Simulation summary

Task: estimate the r²SCAN+D4 result for Nb2Te6Zr (P-31m) (remark: the magnetic order is undecided).
Answer: net magnetic moment per f.u. 0.00 μ_B

Task: estimate the vdW-DF3-opt2 result for AsBr2Y2 (R-3m).
Answer: magnetic moment per formula unit 0.00 μB

Q: What does r²SCAN+rVV10 give for Sc5Se4Si (I4/m)?
A: The total magnetic moment per formula unit is 0.00 μB.

Q: What does r2SCAN give for AlGa26NbO5SrTi8 (I4mm)?
A: The total magnetic moment is 0.00 μB per formula unit.